Within PBEsol+DMFT, the (001) surface of HfNi2Te3 (space group C2/m) (7.1 Å thick film) is found to have an electronic specific heat coefficient of 21.120 mJ/(mol K²).
TiVFeCo (space group F-43m) ((001) in-plane biaxial strain of -1.6%) was studied in PBEsol+DMFT, where its electronic specific heat coefficient equals 30.984 mJ/(mol K²).
TaNbCo4Ga2 (space group P4/mmm) was studied in PBEsol+DMFT, where its electronic specific heat coefficient equals 48.048 mJ/(mol K²).
Within PBEsol+DMFT, VFeCoNi (space group Pmmm) (using the VFeCoAg cell parameters) is found to have an electronic specific heat coefficient of 33.372 mJ/(mol K²).
Ni4SiAs3 (space group P-6m2) was studied in PBEsol+DMFT, where its electronic specific heat coefficient equals 8.072 mJ/(mol K²).
Within PBEsol+DMFT, the (0001) surface of RhAl3 (space group P63/mmc) (7.7 Å film) is found to have an electronic specific heat coefficient of 4.580 mJ/(mol K²).
The (11-20) surface of IrCo (space group P-6m2) (7.9 Å film) was studied in PBEsol+DMFT, where its electronic specific heat coefficient equals 36.02 mJ/(mol K²).
Within PBEsol+DMFT, La4PdPt3Si4 (space group Cc) is found to have an electronic specific heat coefficient of 21.56 mJ/(mol K²).
FeNi2Te4 (space group C2/m) ((100) in-plane biaxial strain of -0.5%) was studied in PBEsol+DMFT, where its electronic specific heat coefficient equals 18.991 mJ/(mol K²).
CaF2-type iron disilicide (FeSi2) ((111) in-plane biaxial strain of +0.5%) was studied in PBEsol+DMFT, where its electronic specific heat coefficient equals 9.309 mJ/(mol K²).
Within PBEsol+DMFT, MoCu3Te4 (space group P-43m) is found to have an electronic specific heat coefficient of 23.472 mJ/(mol K²).
Within PBEsol+DMFT, LaPd2GeSi (space group I4mm) (using the LaCu2GeSi cell parameters) is found to have an electronic specific heat coefficient of 5.145 mJ/(mol K²).